crystal  space group  case  method  result
Zr2Nb2Zn  I4/mmm  spin-orbit: if heavy  r2SCAN with the coupling to phonons  Sommerfeld constant from r2SCAN with any spin-orbit coupling correction included 28.32 mJ/(mol K²)
NaLiZnF4  Cmcm  -  r2SCAN shifted to the HSE06 gap  refractive index along the a axis at 589 nm 1.37; refractive index for 589 nm light polarised parallel to the b-axis 1.39; c-axis refractive index at 589 nm 1.39